Boltzmann equation in r2SCAN gives MgHfO3 (R3c, no. 161) a Wigner coherence term as a fraction of the total lattice thermal conductivity at 300 K (r2SCAN, Boltzmann transport) of 2.00 %, a κph anisotropy ratio (max/min, 300 K, r2SCAN-BTE) of 1.20, a r2SCAN phonon thermal conductivity κph in the direction of poorest heat conduction at 300 K of 11.3 W m⁻¹ K⁻¹, an average phonon broadening relative to mode frequency at 300 K from the BTE with the r2SCAN functional of 1.30 % and a BTE-calculated mean phonon thermal conductivity κph at 300 K using the r²SCAN functional of 12.07 W m⁻¹ K⁻¹. r2SCAN+rVV10 with HSE06 band edges gives the point defect v_{Se} in AgInSeS (Cc, no. 9) (in the growth that favours it most) an E_form (EF at midgap) of 1.72 eV. r2SCAN gives PbSiGe6 (I-4, no. 82) (+3% biaxial strain in the (001) plane, other dimensions held) a D(E) averaged from about 0.2 eV below to about 0.2 eV above EF of 0.024 states/eV per atom, an energy relative to the unstrained structure of 19.19 meV/atom and a mean biaxial stress (tension positive) of 3.907 GPa. r2SCAN predicts that BaPd5Ge3 (Cmcm, no. 63) has a minimum palladium–germanium bond distance d_min of 2.42 Å and a minimum barium–germanium bond distance d_min of 3.46 Å. r2SCAN+U predicts that Ba2CrTaO6 (P63/mmc, no. 194) has a K/μ of 1.62, a longitudinal sound velocity of 6.12 km s⁻¹, a S-wave velocity VS of 3.56 km s⁻¹, a vm of 3.95 km s⁻¹, a Debye temperature of 494 K and a minimum lattice thermal conductivity κ_min of 1.3 W m⁻¹ K⁻¹. r2SCAN+SOC gives electrons in CaRhF5 (C2/c) (remark: The undoped crystal's own electrons and holes change the coefficient by 10 μV/K or more up to 10¹⁸ per cm³ at 900 K, and the second set's often at heavier doping and lower temperature too. Those values hang on the gap, and on giving electrons and holes the same relaxation time. r2SCAN usually makes a gap too narrow. HSE06 gives these bands a gap of 3.11 eV) a max. power factor/τ (T = 300 K) of 26 ×10¹⁰ W/(m K² s), a max. power factor/τ (T = 600 K) of 43 ×10¹⁰ W/(m K² s) and a max. power factor/τ (T = 900 K) of 53 ×10¹⁰ W/(m K² s). r2SCAN predicts that Fe–Nb–P metallic glass (78 at.% Fe, 9 at.% Nb and 13 at.% P) (remark: a learned potential made the glass; some cells are partly ordered) has a mass density ρm of 7.44 g/cc. LDA gives Mn2SiO4 (Pnma) a P-wave velocity of 6.69 km s⁻¹, a shear-wave speed of 3.23 km s⁻¹ and a Debye temperature of 486 K. Measurements on it find a longitudinal speed of sound of 6.988 km/s (olivine, single crystal, 298 K, Hill average of single-crystal constants, resonance), a transverse speed of sound of 3.636 km/s (olivine, single crystal, 298 K, Hill average of single-crystal constants, resonance) and a Debye temperature of 535.2 K (olivine, single crystal, 298 K, from elastic constants, Hill average of single-crystal constants, resonance). r2SCAN+rVV10 with HSE06 band edges gives a Cu2WS4/WTe2 heterobilayer (remark: this method failed a lab check: barrier for holes) a VBO (bottom layer − the top layer) of 1.551 eV. r2SCAN+D3(BJ)-ATM predicts that RbMgAs3O6 (R3, no. 146) has a lowest zone-center optical phonon frequency (negative if imaginary) of 60.84 cm^-1, a mean electronic dielectric constant ε∞ of 3.038, a directionally averaged long-wavelength refractive index of 1.743 and a double refraction (ne − no) of 0.119. r2SCAN predicts that Y3PdAg2 (P4/mmm, no. 123) has an electronic density of states at the Fermi level N(EF) of 0.68 per eV per atom. r2SCAN predicts that a TiSi2 contact on Si(100), with Ag segregation has a specific interface energy γi of 1.53 J/m^2. r2SCAN predicts that TlCuPuS3 (Cmcm, no. 63) has an electron effective mass along a of 4.0 m_0, a me* along c of 5.4 m_0 and an electron effective mass along b of 31 m_0. r2SCAN predicts that the (001) surface of La2SnO2S3 (Pnma) (ending in half a plane of La4S6 over Sn) has a calculated band gap at the surface of 2.14 eV. r2SCAN shifted to the HSE06 gap gives Zn2NCl (I-42d, no. 122) a static refractive index n(0) of 2.07, an ε∞ of 4.29, a 589 nm refractive index of 2.14, a long-wavelength birefringence of 0.048, a double refraction for 589 nm light of 0.059 and an Abbe's number of 20. r2SCAN+rVV10 predicts that C14H40N12O12Pt2 (P-1, no. 2) has an atomisation energy per atom including spin-orbit effects of 4.10 eV per atom. r2SCAN gives Nb14MoZn (P4/mmm) a reflectance at 450 nm of 56 %, a reflectance at 550 nm of 63 %, a reflectance at 633 nm of 69 % and a reflectance at 650 nm of 69 %. r2SCAN gives Pd13Cu2 (P-1, no. 2) a bulk modulus of 181 GPa. r2SCAN predicts that CsNb12C8Se8 (P-3m1, no. 164) has an average volume per atom of 18.8 Å³/atom. r2SCAN predicts that SmCo3B2 (P6/mmm, no. 191) has an Im ε_inter at ħω = 3 eV of 13 and an Im ε_inter at ħω = 5 eV of 11. r2SCAN predicts that FeCo2B (Pnma, no. 62) has a main component Vzz of the EFG tensor at B of 0.37 ×10²¹ V/m², an EFG asymmetry (B) of 0.34, a magnitude of the B quadrupole coupling constant of 0.364 MHz and a frequency of the uppermost B NQR line of 0.185 MHz. PBEsol predicts that the point defect Nb_{V} in V2GaC MAX phase (1 in 16) has a D(E) averaged from about 0.4 eV below to about 0.4 eV above EF of 0.556 states/eV per atom. r2SCAN and r2SCAN+rVV10 gives As2S5 (Fdd2, no. 43) (remark: signs depend on the cell's orientation) a r51 (ionic) of -3.33 pm/V, a r13 (ionic) of -3.35 pm/V, a r33 (ionic) of -2.32 pm/V, a r42 (ionic) of 0.31 pm/V and a r23 (ionic) of 0.13 pm/V. r2SCAN+rVV10 gives Sr14Sn3As12 (R3) an energy above the ground-state hull of 0.0 meV/atom, an atomization energy per atom of 3.80 eV per atom, a crystallographic density Dx of 4.85 g/cc and an E_form (SOC) of -1.240 eV per atom.